First-principles data

K2Au4AsP in Pc, no. 7, (2+2) SL by r²SCAN => mean P–neighbor distance (4 nearest neighbors) 2.332 Å, mean As–neighbor distance (4 nearest neighbors) 2.442 Å